When CGe3Si2 (Imm2, orthorhombic) (at 20 gigapascals) is calculated with MS-B86bl, the volume is 16 Å³/atom.

We ran r2SCAN with HSE06 band edges on the v_Cu defect in CdCu2GeSe4 (Pmn21, orthorhombic) (at the chemical potential limit most favorable to the defect) and found that its formation energy with Fermi level in mid gap is 0.21 eV.

When Al-site vanadium in Al4CO4 (Cmc21, orthorhombic) (under growth conditions most conducive to the defect, on the 4a site at (0, 0.4, 0.08)) is calculated with r2SCAN with HSE06 band edges, the formation energy with Fermi level at valence band top (charge 0) is 3.13 eV and the formation energy with Fermi level at valence band top (charge -1) is 8.21 eV.

When AgCa2Ga3 (Cm, monoclinic) is calculated with DFT (r2SCAN), the width of hyperbolic range is 0.00 eV and the mean interband ε2 from 800 to 2500 nm is 25.

When the Bi_Hf defect in HfO2 glass is calculated with hybrid DFT (HSE06) (remark: this method failed its lab check; a learned potential made the glass), the standard deviation over sites of the transition level above valence band (+1/0) is 0.17 eV, the standard deviation over sites of the transition level above valence band (0/-1) is 0.13 eV, the standard deviation over sites of the transition level above valence band (-1/-2) is 0.36 eV and the standard deviation over sites of the transition level above valence band (+1/-1) is 0.14 eV.

We ran DFT (r2SCAN) on Ru2Y3 (P63/m, hexagonal) and found that its absorption of a small sphere in water (400 to 700 nm) is 12 μm²/μm³ and its absorption of a small sphere in water (700 to 1350 nm) is 4.4 μm²/μm³.

When At2Ce2Pb (P-3m1, trigonal) is calculated with r2SCAN+rVV10 (remark: One compound that might be among its lowest competing phases, Ce3PbAt3 (structure by analogy, space group I4_132, with 28 atoms in its primitive cell), went uncalculated, so the energy above the hull may be too low), the energy above hull is 0.0 meV/atom.

When the v_Cu^{0} defect (site 3 of 3) in Cu3Zn (C2/m, monoclinic) (32 atoms per supercell) is calculated with DFT (r2SCAN), the density of states within about 0.4 eV of the Fermi level is 0.266 states/eV per atom.

We ran DFT (r2SCAN) on Rh3Sc5 (P63/mcm, hexagonal) and found that its calculated band gap is 0.0 eV.

We ran r2SCAN+rVV10 on LiMnRbTe2 (I-4m2, tetragonal) and found that its nearest neighbours (Li–Te) is 2.75 Å, its nearest neighbours (Mn–Te) is 2.75 Å and its nearest neighbours (Rb–Te) is 3.83 Å.

We ran rVV10 on wolframite-type MgMoO4 (P2/c, monoclinic) and found that its lowest optical phonon at the zone centre (negative if imaginary) is 106.0 cm⁻¹.

We ran DFT (r2SCAN) on Fe3(BO3)2 (Pnnm) and found that its largest atomic moment is 3.42 μB, its magnetisation is 0.00 T and its lead of parallel spins over the best other order is -18 meV per magnetic atom.